When C14H12CoN2O10 (#2) (at 2 GPa) is calculated with r²SCAN+rVV10 (remark: doubtful), the calculated band gap is 0.93 eV.
When F6RhZn (#148) is calculated with SevenNet-0 (machine-learned potential) (remark: without LO-TO splitting), the top zone-centre optical mode is 581 cm^-1.
When As2BaCaHg (#36) is calculated with PET-MAD-S 1.6 (machine-learned potential), the bulk modulus is 42 GPa.
We ran DFT-r2SCAN on Bi2InO6 (#136) and found that its cell volume per atom is 14.0 A^3/atom.